Computed values

Crystal & Symmetry & System & Functional & Result & expt. \\
\hline
GaSn2Br5 & Cmcm & neutral Sn vacancy, Sn-rich & DFT (r2SCAN) & defect formation energy 1.88 eV & - \\
Al2Ga3P3Se3 & Pm & - & MACE-MPA-0 (machine-learned potential) & isotropic shear modulus μ (Hill approximation) 29.71 GPa; polycrystalline Young's modulus (Hill) 75.54 GPa; highest phonon frequency at q = 0 for the cell used in the calculation 415.5 cm-1; ΔH$_{mix}$ relative to Ga$_5$P$_3$Se$_3$ (Pmm2) and Al$_5$P$_3$Se$_3$ (Pmm2) -4.222 meV per atom; Poisson's ratio (Voigt–Reuss–Hill average) 0.271; aggregate compressional wave velocity V$_P$ 4.934 km s⁻¹ & - \\
tetragonal CuAlSnS$_4$ & I$\bar{4}$ & - & DFT (r2SCAN) & minimum optical phonon frequency ω$_{min}$ at the Γ point (imaginary modes negative) 91.68 cm-1 & - \\
tetragonal Sr$_2$Rh$_4$SnBi$_3$ & P$\bar{4}$m2 & - & DFT (r2SCAN) & Fermi-level density of states 0.55 per eV per atom & - \\
monoclinic CaMg$_5$Se$_6$ & C2/m & +0.8% biaxial strain in the (100) plane & DFT (PBEsol) & direction-averaged hole mass m$_h$ (harmonic mean) 0.375 mₑ; strain energy 1.010 meV per atom; mean in-plane stress σ$_∥$ (positive = tensile) 0.982 GPa & - \\
orthorhombic Ti$_4$Ru$_2$Fe$_4$Ir$_2$Zn$_3$Ga & Fmm2 & - & DFT (PBEsol) & E$_f$ -0.39 eV/atom & - \\
Pb5HgTe6 & C2/m & (010) surface, 20.3 Å film & DFT (PBEsol) & VBM depth below vacuum 4.50 eV & - \\
tetragonal AgIn$_2$ & I4$_1$/amd & - & DFT (r2SCAN) & plasma energy ħω_p 7.09 eV; √⟨v_F²⟩ 10.7 ×10⁵ m/s; product of electrical resistivity ρ and carrier mean free path λ 11.3 ×10⁻¹⁶ Ω m²; minimum unscreened plasma frequency 6.02 eV; largest principal plasma frequency 7.57 eV; product of resistivity and electron mean free path along the most favourable axis 9.98 ×10⁻¹⁶ Ω m² & - \\
orthorhombic TiS$_5$ & Cmcm & - & r²SCAN+rVV10 & energy per unit area required to peel a layer from the bulk 18.5 meV Å⁻²; energy of exfoliation 58 meV per atom; monolayer work function 5.22 eV; layer height h from lowest to highest nucleus 4.77 Å; interlayer d-spacing of the bulk 6.41 Å & - \\
TaWReS6 & Cm & sheet, 3 layers & rVV10 & cleavage energy E$_{cl}$ 0.48 J/m^2 & - \\
triclinic Ca$_8$Al$_3$ & P$\bar{1}$ & - & DFT (r2SCAN) & volume magnetization μ$_{0M}$ 0.017 T; degree of spin polarisation at the Fermi energy 35 % & - \\
monoclinic CsCdInTe$_3$ & C2/c & on the r2SCAN+rVV10 structure & hybrid DFT (HSE06) & theoretical E$_g$ 2.09 eV & band gap 1.78 eV (monoclinic) \\